Computed values

DFT-HSE06 run on CaBe(CO3)2 (C2, monoclinic) finished: volume of the unit cell (20 atoms) = 218.2 Å³
DFT-PBE run on Y3Os2Ge3 (Cmcm, orthorhombic) finished: volume of the unit cell = 649.0 Å³, number of atoms in the cell = 32
DFT-r2SCAN run on Ca4CrN4 (Pnma, orthorhombic) finished: volume of the unit cell = 593.3 Å³, number of formula units Z = 4
DFT (LDA) run on CsRbPdSi2 (P3m1, trigonal) finished: volume of the unit cell = 196.0 Å³, number of atoms in the cell = 5
DFT-PBEsol run on MgSnPAs (Cc) finished: volume of the unit cell (16 atoms) = 418.0 Å³
DFT-PBEsol run on SrZn2Ge2 (P-3m1, trigonal) finished: volume of the unit cell = 110.5 Å³, number of atoms in the cell = 5
PET-OMat-S (machine-learned potential) run on TiAu2 (P4/nmm) finished: volume of the unit cell (Z = 2) = 105.1 Å³
DFT-PBE run on Mn2NiAuPb2 (R3m, rhombohedral) finished: volume of the unit cell (hexagonal axes, 18 atoms) = 375.1 Å³, volume per atom = 20.84 Å³
DFT-HSE06 run on RbZn4As3 (P4/mmm, tetragonal) finished: volume of the unit cell (Z = 1) = 183.0 Å³
DFT-r2SCAN run on HfMo5 (P4/mmm, tetragonal) finished: volume of the unit cell (6 atoms) = 98.49 Å³
DFT-r2SCAN run on ReIrSi3 (P-4c2, tetragonal) finished: volume of the unit cell (20 atoms) = 287.8 Å³, volume per atom = 14.39 Å³
DFT-r2SCAN run on CaLaGe2 (Amm2, orthorhombic) finished: volume of the unit cell (8 atoms) = 206.6 Å³, volume per atom = 25.82 Å³
DFT-r2SCAN run on Ni9SnSb2 (P4/mmm) finished: volume of the unit cell = 150.7 Å³, number of formula units Z = 1, volume per atom = 12.56 Å³
GFN1-xTB (tight binding) run on ZrMoS4 (Cm) (remark: doubtful: it relaxed to a cell whose proportions differ from the given one's by over 8%) finished: volume of the unit cell (12 atoms) = 232.6 Å³, volume per atom = 19.38 Å³
DFT-PBEsol run on TaPd9In2 (I4/mmm, tetragonal) finished: volume of the unit cell (Z = 4) = 737.8 Å³, volume per atom = 15.37 Å³
PET-OMat-S (machine-learned potential) run on ZnIn2 (I4/mcm, tetragonal) finished: volume of the unit cell (Z = 4) = 278.7 Å³
DFT-r2SCAN run on C6H28N6S6Sn2 (P-1, triclinic) finished: volume of the unit cell = 1075 Å³, number of formula units Z = 2
DFT-r2SCAN run on FeCo3Al4 (Im-3m, cubic) finished: volume of the unit cell (16 atoms) = 180.6 Å³
HISS run on MgTiIrRh (F-43m, cubic) finished: volume of the unit cell (16 atoms) = 227.0 Å³, volume per atom = 14.19 Å³
DFT-r2SCAN run on PtO2 (C2/m, monoclinic) finished: volume of the unit cell = 199.8 Å³, number of formula units Z = 6
PET-OMat-S (machine-learned potential) run on Mo5Cu2 (C2/m, monoclinic) finished: volume of the unit cell = 208.7 Å³, number of atoms in the cell = 14
DFT-PBEsol run on SrCu3O4 (P4/mmm, tetragonal) (remark: doubtful) finished: volume of the unit cell (Z = 1) = 105.6 Å³, volume per atom = 13.20 Å³
r²SCAN+rVV10 run on PbCaTi2O6 (P4/mmm, tetragonal) finished: volume of the unit cell = 117.2 Å³, number of formula units Z = 1, volume per atom = 11.72 Å³
TM run on CeAsSb (P4/nmm, tetragonal) finished: volume of the unit cell = 146.8 Å³, number of formula units Z = 2